Calculated properties

Task: estimate the DFT (r2SCAN) result for ZnZrIrNi in No. 216.
Answer: D_calc 11.30 g/cm^3, nearest-neighbor distance averaged over all atoms 2.689 Å, a-axis length 6.210 Å and ⟨dNN⟩ (Zn site, 8-fold coordination) 2.689 Å

Q: What does r2SCAN+rVV10 give for MgIn2SeS3 in C2/m?
A: The D_calc is 4.46 g/cm^3, the energy above the lowest-energy combination of other phases is 15 meV atom⁻¹ and the cohesive energy Ec is 3.73 eV per atom.